First-principles data

| compound | space group | theory | result |
|---|---|---|---|
| lanthanum indium oxide La<sub>4</sub>In<sub>2</sub>O | I4/mmm | PBEsol | cell volume V (14 atoms) 402.3 Å³ |
| KCo2In9 | P6/mmm | PBEsol | unit cell volume 274.2 Å³; number of formula units Z 1 |
| magnesium mercury sulfide Mg<sub>2</sub>HgS<sub>3</sub> | Fdd2 | PBEsol | volume of the conventional unit cell 2245 Å³; number of formula units Z 16 |
| BaGdAuSe3 | Cmcm | PBE+U | unit cell volume 663.6 Å³; number of atoms in the cell 24 |
| WMoO<sub>2</sub>S<sub>2</sub> | P-6m2 | PBE+D3(BJ) | unit cell volume 85.95 Å³; number of formula units Z 1 |
| CaYLi<sub>2</sub>In<sub>2</sub> intermetallic | P-3m1 | PBEsol | cell volume V 146.1 Å³; number of formula units Z 1 |
| Zr<sub>2</sub>InZn<sub>6</sub> intermetallic | P6/mmm | SG4 | unit cell volume 152.8 Å³; number of formula units Z 1 |
| yttrium niobium nitride YNbN<sub>2</sub> | P6<sub>3</sub>/mmc | r2SCAN | conventional cell volume (Z = 2) 97.44 Å³; volume per atom 12.18 Å³ |
| LaAg2In3 | C2/m | r2SCAN | conventional cell volume (Z = 4) 583.2 Å³ |
| Mg3CdSnSiO8 | R3m | r2SCAN | volume of the conventional unit cell (hexagonal axes) 464.4 Å³; number of atoms in the cell 42; volume per atom 11.06 Å³ |
| Ni3Ti-type TiPt<sub>3</sub> | - | r2SCAN | cell volume V (16 atoms) 241.1 Å³ |
| TiRu<sub>3</sub> intermetallic | Pm-3m | PBEsol | volume of the unit cell (Z = 1) 55.11 Å³ |
| CoNiAl<sub>2</sub> intermetallic | Fm-3m | AM05 | unit cell volume (16 atoms) 185.0 Å³ |
| perovskite NdGaO<sub>3</sub> | - | r2SCAN | volume of the unit cell 231.4 Å³; number of formula units Z 4 |
| ScAlO3 | R3c | PW91 | cell volume (hexagonal axes, 30 atoms) 301.5 Å³ |
| InAlSe3 | P63/mmc | PBEsol | unit-cell volume (Z = 2) 240.7 Å³ |
| Mg<sub>3</sub>Ni<sub>8</sub>In intermetallic | R3m | r2SCAN | volume of the conventional unit cell (hexagonal axes, Z = 3) 467.3 Å³ |
| cubic NaClO<sub>3</sub> | - | revPBE+D3 | cell volume 291.2 Å³; number of atoms in the cell 20 |
| magnesium copper sulfide MgCuS<sub>2</sub> | P3m1 | SCAN+rVV10 | cell volume 78.78 Å³; number of atoms in the cell 4 |
| NaAuPb intermetallic | Fmmm | PBEsol | conventional cell volume 576.9 Å³; number of atoms in the cell 24; volume per atom 24.04 Å³ |
| rock-salt CsF | Fm-3m | LDA | unit cell volume (8 atoms) 196.8 Å³ |
| La<sub>4</sub>Ti<sub>5</sub>Si<sub>4</sub>O<sub>22</sub> | C2/m | HSE06 | cell volume V 849.8 Å³; number of atoms in the cell 70; volume per atom 12.14 Å³ |
| yttrium nitride YN<sub>6</sub> | P6<sub>3</sub>/m | r2SCAN | unit cell volume (Z = 2) 231.3 Å³ |
| CuAu-ordered GaAlN<sub>2</sub> | P-4m2 | LDA | unit cell volume 42.73 Å³; number of formula units Z 1 |
| CdHgSeTe | P3m1 | PBEsol | cell volume 125.6 Å³; number of formula units Z 1 |
| Ti<sub>3</sub>CN<sub>2</sub> | Immm | PBEsol | conventional cell volume 113.8 Å³; number of atoms in the cell 12; volume per atom 9.484 Å³ |
| Bi<sub>2</sub>O<sub>2</sub>Se | I4/mmm | MACE-MPA-0 (machine-learned potential) | unit cell volume (10 atoms) 190.6 Å³ |
| zinc-blende BePo | - | r2SCAN | unit cell volume 202.8 Å³; number of atoms in the cell 8; volume per atom 25.35 Å³ |
| Nb<sub>4</sub>W<sub>2</sub>CoAg intermetallic | R-3m | MACE-MPA-0 (machine-learned potential) | conventional cell volume (hexagonal axes, 24 atoms) 401.0 Å³ |
| MgGa2SeS2Te | P1 | r2SCAN | unit cell volume (Z = 1) 179.3 Å³; volume per atom 25.61 Å³ |
| ordered InAs<sub>0.8</sub>Sb<sub>0.2</sub> | I-4m2 | PBEsol | unit cell volume (20 atoms) 588.5 Å³ |
| yttrium technetium nickel silicide Y<sub>3</sub>Tc<sub>5</sub>NiSi<sub>6</sub> | F222 | r2SCAN+rVV10 | conventional cell volume (60 atoms) 995.4 Å³ |